Simulation summary

When Al3Cu4 (No. 166) is calculated with DFT-PBEsol, the conventional cell volume (hexagonal axes) is 277.9 Å³ and the number of atoms in the cell is 21. When IrW7 (No. 12) is calculated with SevenNet-0 (machine-learned potential), the conventional cell volume is 256.3 Å³ and the number of formula units Z is 2.